crystal, symmetry, functional, remark, magnetic moment [μB/formula unit]
CoPt₂Cu, P4/mmm, GGA-PBEsol, other calculations of this phase find no net moment, 2.55
Ni₂Cu, P3̄m1, r2SCAN meta-GGA, -, 1.27
Ti₉N₇, C2/m, r2SCAN meta-GGA, -, 0.00
Cs2BaEuI6, P31c, GGA-PBE, -, 7.0
SrPd₂Ge₂, I4/mmm, r2SCAN+rVV10, -, 0.00
Sm₃IrIn₅, P6̄2m, r2SCAN meta-GGA, 4f moments left out, 0.00
Na₃LaAs₂, P3̄m1, r2SCAN meta-GGA, -, 0.00
MnCoSi3, P-4c2, r2SCAN meta-GGA, -, 0.00
TiMoRu₂, Fm3̄m, GGA-PBEsol, -, 0.00
NaBaAs, P63/mmc, HSEsol, -, 0.00
V₂CoSi, Ama2, r2SCAN meta-GGA, -, 0.90
CuNiP₂O₇, C2, r2SCAN+U, -, 0.00
YScH₄, P4/mmm, r2SCAN meta-GGA, -, 0.00
K₃Mg₂F₇, I4/mmm, r2SCAN0, -, 0.00
HoIr, Pm-3m, HSE06 hybrid DFT, in its own antiferromagnetic order; 4f moments left out, 0.00
CuMn₂F₆, C2, r2SCAN meta-GGA, -, 2.33
Sr₂NiTeO₆, P1̄, HSE06 hybrid DFT, -, 0.00
BaCaMn₄As₄, Pm, WC, -, 0.07
MnPt₂Al, Cmmm, rVV10, not the ground state, 4.15
MnAl (manganese aluminum), Pm3̄m, SCAN, another spin order may be lower, 3.24
majindeite (Mg₂Mo₃O₈), -, HSE06 hybrid DFT, -, 0.00
CuMgMnGaO4, I-4, HSEsol, the magnetic order is undecided, 5.00
NbMn₄Al, F4̄3m, DFT-LDA, -, 0.00
Ba₂YInTe₅, Cmc2₁, r2SCAN+rVV10, -, 0.00
Ba₂IrGa, Amm2, GGA-PBE, -, 0.00
Tl₂UF₆, Immm, r2SCAN+U, -, 2.00
Cu₃MnO₆, Cmmm, r2SCAN+U, -, 0.48
Fe₁₄GaGe, Cmmm, r2SCAN meta-GGA, -, 36.3
AgTaWO₆, R3, r2SCAN meta-GGA, -, 0.00
Fe4Ni3, P6/mmm, r2SCAN meta-GGA, -, 13.48
Ti₃SnO₇, P2₁/m, HSE06 hybrid DFT, -, 0.00
La3MnGa3Ge2, P-62m, r2SCAN meta-GGA, -, 0.00